Simulation summary

Ni6AlGe [P4/mmm]
functional: r2SCAN
elastic constant (C11): 368 GPa
elastic constant (C12): 99.1 GPa
elastic constant (C13): 162 GPa
elastic constant (C33): 306 GPa
elastic constant (C44): 133 GPa
elastic constant (C66): 71.0 GPa

Co5Ni6Ir [Immm]
functional: r2SCAN
net magnetic moment: 1.23 μB/atom